DFT results

r2SCAN meta-GGA run on Ba2O(O2) in C2/m finished: enthalpy of formation = -2.35 eV per atom
r2SCAN meta-GGA run on Hf3Fe2Pd2As4 in Pm finished: enthalpy of formation = -0.71 eV per atom